DFT results

Crystal, Space group, Method, Frequency of the lowest Γ-point optical mode (negative values denote imaginary frequencies) [1/cm]
InAl5As3P3, P3m1, GGA-PBEsol, 36.65